Simulation summary

KCuNiSe3 (P21/m) | r2SCAN meta-GGA | Cu local moment -0.04 μB | Ni local moment 0.30 μB
CuZnRhO4 (Imma) | r2SCAN meta-GGA | Cu local moment 0.93 μB | Rh local moment 0.18 μB